First-principles data

With r²SCAN linear response, we obtain for CrWO3 (R-3) a magnon bandwidth by linear response of 758 meV, a Curie-Weiss temperature by linear response of -449 K, a magnon speed by linear response of 35.0 km/s and a mean-field Néel temperature by linear response of 1817 K.